First-principles data

The (110) facet of tetragonal Au<sub>5</sub>Cu<sub>3</sub> in P4/mmm, no. 123 (film 4.0 angstroms in thickness) was studied in AM05 (remark: doubtful: it includes the strain energy of another functional's geometry), where its surface energy equals 1.6 J/m^2.

Within r²SCAN+rVV10, monoclinic TlF<sub>5</sub> in Cm, no. 8 is found to have an effective electron mass in the b direction of 0.60 m_e, an electron effective mass along a of 0.80 m_e and an out-of-plane (⊥ ab) electron effective mass m* of 8.2 m_e.

Within DFT (r2SCAN), HoIrSn in P-62m is found to have a plasma frequency of 3.5 eV, an rms electron speed at E<sub>F</sub> of 0.37 ×10⁶ m/s, a sum of the spin-up and spin-down DOS at the Fermi energy of 0.73 per eV per atom, a λ<sub>ep</sub> of 0.72, a λ<sub>tr</sub> of 0.78 and a λ<sub>tr</sub>-weighted median phonon energy of 10 meV.

Electrons in Sr2SnO4 in Cmce was studied in HSE06 with spin–orbit coupling, where its largest ratio of power factor to scattering time at 300 K equals 2.6 ×10¹⁰ W/(m K² s), its largest ratio of power factor to scattering time at 600 K equals 7.2 ×10¹⁰ W/(m K² s) and its largest ratio of power factor to scattering time at 900 K equals 13 ×10¹⁰ W/(m K² s).

Within SCAN, trigonal SrSbAsO<sub>6</sub> in P312, no. 149 is found to have a 50th-percentile optical transition energy of 10.51 eV.

Within r²SCAN+rVV10, Pnma TiSi(001)/F-43m CdSe(110) is found to have a minimum atom–atom distance between film and substrate of 2.45 angstrom and a dipole-induced potential shift at the interface of -0.628 eV.

Within r²SCAN+U, monoclinic Rb<sub>5</sub>Ce<sub>2</sub>F<sub>12</sub> in C2/m, no. 12 is found to have a current spin polarisation P of 100 %.

Within r²SCAN+rVV10, Sn(SCN)F in Pnma is found to have a Sn-projected mean phonon frequency of 104 cm⁻¹, a C-projected mean phonon frequency of 747 cm⁻¹, a N-projected mean phonon frequency of 534 cm⁻¹, a S-projected mean phonon frequency of 225 cm⁻¹ and a F-projected mean phonon frequency of 233 cm⁻¹.

orthorhombic MgRu<sub>3</sub>B<sub>4</sub> in Cmcm, no. 63 was studied in DFT (r2SCAN), where its g(E<sub>F</sub>) equals 0.37 per eV per atom.

Within r²SCAN with HSE06 band edges, Se vacancy in Cu2HgSnSe3S in Cm (site 4b at 0.14 0.24 0.77, in the growth that favours it most) is found to have an energy of defect formation with the Fermi level at the gap centre of 0.81 eV.

tetragonal CrCo<sub>4</sub> in I4/m, no. 87 was studied in SevenNet-0 (machine-learned potential), where its formation enthalpy equals 0.0 eV/atom.

Within SevenNet-0 (machine-learned potential), the (010) facet of orthorhombic Ta<sub>3</sub>V<sub>2</sub>Mo<sub>3</sub> in Immm, no. 71 (film 6.7 angstroms in thickness) is found to have a surface energy of 2.7 J/m^2.

Within DFT (r2SCAN), tetragonal MgTiCu<sub>4</sub>In<sub>2</sub> in P4/mmm, no. 123 is found to have a second-order elastic constant C<sub>11</sub> of 202 GPa, a second-order elastic constant C<sub>12</sub> of 24.5 GPa, a second-order elastic constant C<sub>13</sub> of 94.2 GPa, a second-order elastic constant C<sub>33</sub> of 135 GPa, a second-order elastic constant C<sub>44</sub> of 72.3 GPa and a second-order elastic constant C<sub>66</sub> of 19.5 GPa.

P4/nmm InBi(001)/F-43m SiC(100) was studied in r²SCAN+rVV10, where its minimum atom–atom distance between film and substrate equals 2.27 angstrom and its dipole-induced potential shift at the interface equals -0.627 eV.

PKU-5 (Al4B6O15) was studied in DFT (r2SCAN), where its second-order elastic constant C<sub>11</sub> equals 165 GPa, its second-order elastic constant C<sub>12</sub> equals 49.2 GPa, its second-order elastic constant C<sub>13</sub> equals 69.1 GPa, its second-order elastic constant C<sub>33</sub> equals 406 GPa, its second-order elastic constant C<sub>44</sub> equals 96.1 GPa and its second-order elastic constant C<sub>14</sub> equals -14.8 GPa.

Within DFT (r2SCAN), tetragonal Ta<sub>5</sub>Cu<sub>4</sub>Si<sub>4</sub> in I4/m, no. 87 is found to have a density of states at the Fermi level with spin-orbit coupling of 0.27 per eV per atom and a cohesive energy with SOC of 6.01 eV/atom.